Computed values

| Formula | Method | Remark | Calculated electronic gap counting tail states [eV] |
|---|---|---|---|
| amorphous Al42La40Si18 oxide | HSE06 | a learned potential made the glass | 5.335 |
| amorphous Si₂₄.₉Al₁₀.₂O₆₅ | HSE06 | a learned potential made the glass | 5.945 |
| amorphous Si₂₅.₆Y₁₁.₅O₅₁.₅N₁₁.₃ | HSE06 | a learned potential made the glass | 4.821 |
| amorphous Si89Ta11 oxide | HSE06 | a learned potential made the glass | 5.948 |